With r²SCAN, we obtain for ilmenite-type GeMgO<sub>3</sub> [R-3, no. 148] (temperature: 300) a r2SCAN Boltzmann-transport lattice thermal conductivity κ<sub>l</sub> along the best-conducting direction at 300 K of 18.11 W/m·K, a mean κ<sub>lat</sub> at 300 K with no phonon–isotope scattering (r2SCAN phonon BTE) of 17.43 W/m·K, a relative weight of four-phonon processes in the scattering of heat-conducting phonons at 300 K (r2SCAN Boltzmann transport) of 2.7 %, a thermal-conductivity-weighted median phonon mean free path at 300 K from r2SCAN BTE calculations of 66.3 nm, an a-axis lattice thermal conductivity at 300 K (r2SCAN, phonon BTE) of 18.11 W/m·K and a b-axis lattice thermal conductivity at 300 K from the Boltzmann transport equation with r2SCAN of 18.11 W/m·K.
With r²SCAN, we obtain for cubic GaLiSi [F-43m, no. 216] a r2SCAN Boltzmann-transport lattice thermal conductivity κ<sub>l</sub> along the best-conducting direction at 300 K of 12.06 W/m·K.
With r2SCAN+rVV10, we obtain for monoclinic AlCdCuTe<sub>3</sub> [Cm, no. 8] a r2SCAN Boltzmann-transport lattice thermal conductivity κ<sub>l</sub> along the best-conducting direction at 300 K of 6.36 W/m·K.
Calculations on tetragonal GaLiO<sub>4</sub>Zn<sub>2</sub> [I-42m, no. 121] (temperature: 300) with r²SCAN yield a r2SCAN Boltzmann-transport lattice thermal conductivity κ<sub>l</sub> along the best-conducting direction at 300 K of 28.55 W/m·K, a mean κ<sub>lat</sub> at 300 K with no phonon–isotope scattering (r2SCAN phonon BTE) of 25.88 W/m·K, a relative weight of four-phonon processes in the scattering of heat-conducting phonons at 300 K (r2SCAN Boltzmann transport) of 6.8 %, a thermal-conductivity-weighted median phonon mean free path at 300 K from r2SCAN BTE calculations of 103.6 nm, an a-axis lattice thermal conductivity at 300 K (r2SCAN, phonon BTE) of 22.31 W/m·K and a b-axis lattice thermal conductivity at 300 K from the Boltzmann transport equation with r2SCAN of 22.31 W/m·K.
Calculations on chalcopyrite CuAlS2 [I-42d] with r²SCAN yield a r2SCAN Boltzmann-transport lattice thermal conductivity κ<sub>l</sub> along the best-conducting direction at 300 K of 7.13 W/m·K.
Calculations on rhombohedral Al<sub>2</sub>O<sub>3</sub> [R-3, no. 148] (temperature: 300) with r²SCAN yield a r2SCAN Boltzmann-transport lattice thermal conductivity κ<sub>l</sub> along the best-conducting direction at 300 K of 12.28 W/m·K, a mean κ<sub>lat</sub> at 300 K with no phonon–isotope scattering (r2SCAN phonon BTE) of 12.04 W/m·K, a relative weight of four-phonon processes in the scattering of heat-conducting phonons at 300 K (r2SCAN Boltzmann transport) of 5.3 %, a thermal-conductivity-weighted median phonon mean free path at 300 K from r2SCAN BTE calculations of 44.1 nm, an a-axis lattice thermal conductivity at 300 K (r2SCAN, phonon BTE) of 12.28 W/m·K and a b-axis lattice thermal conductivity at 300 K from the Boltzmann transport equation with r2SCAN of 12.28 W/m·K. When Al2O3 (corundum, R-3c) is measured, the thermal conductivity is 0.3 W/(cm K), or 30 W/(m K) (in the basal plane, 298 K).
Calculations on trigonal CuP<sub>2</sub>ScZn [P3m1, no. 156] (temperature: 300) with r²SCAN (remark: without scattering by electrons) yield a r2SCAN Boltzmann-transport lattice thermal conductivity κ<sub>l</sub> along the best-conducting direction at 300 K of 5.35 W/m·K, a mean κ<sub>lat</sub> at 300 K with no phonon–isotope scattering (r2SCAN phonon BTE) of 4.65 W/m·K, an a-axis lattice thermal conductivity at 300 K (r2SCAN, phonon BTE) of 5.35 W/m·K, a b-axis lattice thermal conductivity at 300 K from the Boltzmann transport equation with r2SCAN of 5.35 W/m·K and a κ<sub>ph</sub> ∥ c (300 K, BTE, r2SCAN) of 3.08 W/m·K.
With r²SCAN, we obtain for trigonal LaO<sub>6</sub>SbSn [P312, no. 149] a r2SCAN Boltzmann-transport lattice thermal conductivity κ<sub>l</sub> along the best-conducting direction at 300 K of 9.41 W/m·K.
With r²SCAN, we obtain for orthorhombic Cs<sub>3</sub>KN<sub>6</sub>Re<sub>2</sub> [Cmc2<sub>1</sub>, no. 36] (temperature: 300) a r2SCAN Boltzmann-transport lattice thermal conductivity κ<sub>l</sub> along the best-conducting direction at 300 K of 1.76 W/m·K, a mean κ<sub>lat</sub> at 300 K with no phonon–isotope scattering (r2SCAN phonon BTE) of 1.00 W/m·K, a relative weight of four-phonon processes in the scattering of heat-conducting phonons at 300 K (r2SCAN Boltzmann transport) of 19.1 %, a thermal-conductivity-weighted median phonon mean free path at 300 K from r2SCAN BTE calculations of 12.2 nm, an a-axis lattice thermal conductivity at 300 K (r2SCAN, phonon BTE) of 1.76 W/m·K and a b-axis lattice thermal conductivity at 300 K from the Boltzmann transport equation with r2SCAN of 0.60 W/m·K.
Calculations on monoclinic Mg<sub>3</sub>Se<sub>2</sub>Te [Cc, no. 9] with r2SCAN+rVV10 yield a r2SCAN Boltzmann-transport lattice thermal conductivity κ<sub>l</sub> along the best-conducting direction at 300 K of 10.27 W/m·K.
With r²SCAN, we obtain for tetragonal CdMg<sub>2</sub>S<sub>5</sub>Zn<sub>2</sub> [I-4m2, no. 119] a r2SCAN Boltzmann-transport lattice thermal conductivity κ<sub>l</sub> along the best-conducting direction at 300 K of 10.64 W/m·K.
Calculations on SiSe [Pnma] with r2SCAN+D4 yield a r2SCAN Boltzmann-transport lattice thermal conductivity κ<sub>l</sub> along the best-conducting direction at 300 K of 7.40 W/m·K.